First-principles data

DFT-r2SCAN run on CaZr₂F₁₀ (C2/c) finished: absolute value of the nuclear quadrupole coupling constant of zirconium = 19.3 MHz, highest zero-field quadrupole resonance frequency of the Zr nuclei = 5.25 MHz
r²SCAN+rVV10 run on Cs₂SnI₄Br₂ (C2/m) finished: absolute value of the nuclear quadrupole coupling constant of bromine = 273 MHz, highest zero-field quadrupole resonance frequency of the Br nuclei = 137 MHz
DFT-r2SCAN run on RbLi₄NbO₅ (P-1) finished: absolute value of the nuclear quadrupole coupling constant of niobium = 108 MHz, highest zero-field quadrupole resonance frequency of the Nb nuclei = 17.9 MHz
r²SCAN+rVV10 run on Ca2Bi2Se5 (P-3m1) finished: absolute value of the nuclear quadrupole coupling constant of bismuth = 29.8 MHz, highest zero-field quadrupole resonance frequency of the Bi nuclei = 4.96 MHz
r²SCAN+U run on norrishite (KLiMn₂Si₄O₁₂) finished: absolute value of the nuclear quadrupole coupling constant of lithium = 0.053 MHz, highest zero-field quadrupole resonance frequency of the Li nuclei = 0.027 MHz, zz component of the Mn electric-field-gradient tensor in its principal axis system = 2.37 ×10²¹ V/m², EFG asymmetry parameter η at the Mn site = 0.20, absolute value of the nuclear quadrupole coupling constant of manganese = 18.9 MHz, highest zero-field quadrupole resonance frequency of the Mn nuclei = 5.63 MHz
DFT-r2SCAN run on La₂Pt₈As (Amm2) finished: absolute value of the nuclear quadrupole coupling constant of arsenic = 44.9 MHz, highest zero-field quadrupole resonance frequency of the As nuclei = 22.5 MHz
DFT-r2SCAN run on CaNbO₃ (P-1) finished: absolute value of the nuclear quadrupole coupling constant of niobium = 25.8 MHz, highest zero-field quadrupole resonance frequency of the Nb nuclei = 4.20 MHz
DFT-r2SCAN run on CoAsP (P2₁/c) finished: absolute value of the nuclear quadrupole coupling constant of arsenic = 65.1 MHz, highest zero-field quadrupole resonance frequency of the As nuclei = 33.4 MHz, zz component of the P electric-field-gradient tensor in its principal axis system = -6.88 ×10²¹ V/m², EFG asymmetry parameter η at the P site = 0.35
DFT-r2SCAN run on NaBe₂GaCl₆ (C2/c) finished: absolute value of the nuclear quadrupole coupling constant of beryllium = 0.349 MHz, highest zero-field quadrupole resonance frequency of the Be nuclei = 0.185 MHz, zz component of the Ga electric-field-gradient tensor in its principal axis system = -2.76 ×10²¹ V/m², EFG asymmetry parameter η at the Ga site = 0.59, absolute value of the nuclear quadrupole coupling constant of gallium = 11.4 MHz, highest zero-field quadrupole resonance frequency of the Ga nuclei = 6.04 MHz
r²SCAN+rVV10 run on Tl₂InGaI₄ (P2/m) finished: absolute value of the nuclear quadrupole coupling constant of gallium = 0.776 MHz, highest zero-field quadrupole resonance frequency of the Ga nuclei = 0.396 MHz
DFT-r2SCAN run on LaInO₃ (R-3c) finished: absolute value of the nuclear quadrupole coupling constant of indium = 57.3 MHz, highest zero-field quadrupole resonance frequency of the In nuclei = 9.55 MHz, zz component of the O electric-field-gradient tensor in its principal axis system = 4.58 ×10²¹ V/m², EFG asymmetry parameter η at the O site = 0.39, absolute value of the nuclear quadrupole coupling constant of oxygen = 2.83 MHz, highest zero-field quadrupole resonance frequency of the O nuclei = 0.827 MHz
DFT-r2SCAN run on Rb2GdIrO6 (Fm-3m) finished: absolute value of the nuclear quadrupole coupling constant of gadolinium = 8.95 MHz, highest zero-field quadrupole resonance frequency of the Gd nuclei = 4.47 MHz, zz component of the O electric-field-gradient tensor in its principal axis system = 6.59 ×10²¹ V/m², EFG asymmetry parameter η at the O site = 0.08, absolute value of the nuclear quadrupole coupling constant of oxygen = 4.08 MHz, highest zero-field quadrupole resonance frequency of the O nuclei = 1.22 MHz
DFT-r2SCAN run on NaBaB₅O₉ (P2₁/c) finished: absolute value of the nuclear quadrupole coupling constant of barium = 67.9 MHz, highest zero-field quadrupole resonance frequency of the Ba nuclei = 37.8 MHz
DFT-r2SCAN run on LiVTeO₆ (P-31c) finished: absolute value of the nuclear quadrupole coupling constant of vanadium = 1.94 MHz, highest zero-field quadrupole resonance frequency of the V nuclei = 0.415 MHz, zz component of the Te electric-field-gradient tensor in its principal axis system = 2.21 ×10²¹ V/m², EFG asymmetry parameter η at the Te site = 0.00, zz component of the O electric-field-gradient tensor in its principal axis system = 7.93 ×10²¹ V/m², EFG asymmetry parameter η at the O site = 0.43
DFT-r2SCAN run on Mg₂NbRh₂ (Cmmm) finished: absolute value of the nuclear quadrupole coupling constant of niobium = 7.14 MHz, highest zero-field quadrupole resonance frequency of the Nb nuclei = 1.18 MHz, zz component of the Rh electric-field-gradient tensor in its principal axis system = 0.88 ×10²¹ V/m², EFG asymmetry parameter η at the Rh site = 0.50
r²SCAN+rVV10 run on C18H14BrNO2 (P-1) finished: absolute value of the nuclear quadrupole coupling constant of bromine = 545 MHz, highest zero-field quadrupole resonance frequency of the Br nuclei = 273 MHz